Simulation summary

DFT (r2SCAN) gives Al16Ca6Ir7 (space group Fm-3m) an electrons outside the atoms per formula unit of 1.06.